Simulation summary

When Cd1 Se4 Zn3 in P-43m, no. 215 is calculated with DFT-PBEsol, the cell volume is 190.2 Å³, the number of formula units Z is 1 and the volume per atom is 23.77 Å³.
When VCoSb in F-43m is calculated with DFT (r2SCAN), the unit cell volume is 196.3 Å³ and the number of formula units Z is 4.
We ran r2SCAN+rVV10 on F12 Pd4 Rb3 in Im-3m, no. 229 and found that its unit cell volume is 596.6 Å³, its number of atoms in the cell is 38 and its volume per atom is 15.70 Å³.
When Au3 Cu2 V1 in P4/mmm, no. 123 is calculated with HISS+SOC (remark: not the ground state; doubtful), the volume of the unit cell is 89.47 Å³, the number of formula units Z is 1 and the volume per atom is 14.91 Å³.
When Ag2CuAsS4 in I-4 is calculated with DFT-PBEsol, the volume of the conventional unit cell (16 atoms) is 325.2 Å³.
We ran PET-OMAD-S (machine-learned potential) on Cu1 Hf1 Pd1 Pt1 in I-4m2, no. 119 and found that its unit-cell volume is 120.7 Å³, its number of formula units Z is 2 and its volume per atom is 15.09 Å³.
When Cd7 S1 Te6 in R3m, no. 160 is calculated with hybrid DFT (HSE06), the unit-cell volume (hexagonal axes, 42 atoms) is 1421 Å³.
When ZrNbB4 in Immm is calculated with DFT-PBE, the unit cell volume (Z = 2) is 116.9 Å³.
When La3 N3 Zn1 in P4/mmm, no. 123 is calculated with DFT (r2SCAN), the unit cell volume is 127.3 Å³ and the number of formula units Z is 1.
We ran DFT (r2SCAN) on MoIr2 in C2/c and found that its conventional cell volume is 695.5 Å³ and its number of atoms in the cell is 48.
We ran PET-OMat-S (machine-learned potential) on Au1 Mn4 Tb1 in F-43m, no. 216 (remark: not the ground state) and found that its volume of the unit cell is 364.3 Å³, its number of formula units Z is 4 and its volume per atom is 15.18 Å³.
When Ge1 Rh2 Ti1 in I4/mmm, no. 139 is calculated with DFT-PBEsol, the conventional cell volume is 110.9 Å³ and the number of formula units Z is 2.
When Cu1 O8 Sn6 Zn1 in I4mm, no. 107 is calculated with rev-vdW-DF2, the conventional cell volume (Z = 2) is 552.5 Å³.
We ran r2SCAN+rVV10 on Na1 Sb1 Sn3 Te5 in R3m, no. 160 and found that its unit cell volume (hexagonal axes) is 953.7 Å³ and its number of formula units Z is 3.
We ran PET-OMat-S (machine-learned potential) on Fe1 Pd2 S1 Se1 in Ima2, no. 46 and found that its volume of the conventional unit cell (Z = 4) is 307.3 Å³.
When Ni1 P1 Pd1 in P-62m, no. 189 is calculated with SevenNet-l3i5 (machine-learned potential), the volume of the conventional unit cell is 114.5 Å³ and the number of atoms in the cell is 9.
We ran DFT (r2SCAN) on Ru3 Sc1 Zr2 in P4/mmm, no. 123 and found that its volume of the unit cell (6 atoms) is 102.1 Å³.
When As1 Hf1 P1 Zr1 in P-3m1, no. 164 is calculated with MACE-MPA-0 (machine-learned potential), the conventional cell volume is 153.5 Å³, the number of atoms in the cell is 8 and the volume per atom is 19.19 Å³.
When BiScSn6O16 in C2/m is calculated with DFT (r2SCAN), the unit cell volume (Z = 2) is 591.8 Å³.
When Ba1 Mg1 O2 in P3_121, no. 152 is calculated with DFT-PBEsol, the volume of the unit cell is 200.5 Å³, the number of atoms in the cell is 12 and the volume per atom is 16.71 Å³.
We ran PET-MAD-S 1.6 (machine-learned potential) on Al1 As1 Ga2 Sb2 in Imm2, no. 44 and found that its unit-cell volume (Z = 2) is 322.7 Å³ and its volume per atom is 26.89 Å³.
We ran DFT (LDA) on IrSn2 in Fm-3m and found that its conventional cell volume (12 atoms) is 250.4 Å³.
We ran r2SCAN+rVV10 on monoclinic ThC2 and found that its unit-cell volume (12 atoms) is 186.1 Å³.
When V4IrNi3 in R-3m is calculated with MACE-MPA-0 (machine-learned potential), the cell volume V (hexagonal axes) is 309.2 Å³, the number of atoms in the cell is 24 and the volume per atom is 12.89 Å³.
When Gd1 Mg2 Pt9 in R-3m, no. 166 is calculated with PET-OMat-S (machine-learned potential), the unit cell volume (hexagonal axes) is 647.2 Å³, the number of atoms in the cell is 36 and the volume per atom is 17.98 Å³.
We ran SevenNet-0 (machine-learned potential) on Bi1 Li1 Pd2 in Pm-3m, no. 221 and found that its cell volume V is 282.4 Å³ and its number of formula units Z is 4.
We ran rSCAN on CaF2-type NiSi2 and found that its unit-cell volume (Z = 4) is 155.9 Å³.
When Br8 Co2 K1 Na1 in P1, no. 1 is calculated with r2SCAN+U+rVV10, the volume of the unit cell is 366.6 Å³ and the number of formula units Z is 1.
When Cr2 Mo1 Nb2 Ta1 in Cmmm, no. 65 is calculated with DFT (LDA), the conventional cell volume is 177.4 Å³ and the number of formula units Z is 2.
We ran r2SCAN+rVV10 on Bi13 La1 Sc26 in P4mm, no. 99 and found that its cell volume (40 atoms) is 996.8 Å³ and its volume per atom is 24.92 Å³.
When D022 TiAl3 in I4/mmm, no. 139 is calculated with EAM (force field) (remark: doubtful: it relaxed to a cell whose proportions differ from the given one's by over 8%), the conventional cell volume (8 atoms) is 136.6 Å³.
We ran optB88-vdW on Ir1 Mg1 Ti2 in Fm-3m, no. 225 and found that its unit cell volume is 256.8 Å³ and its number of atoms in the cell is 16.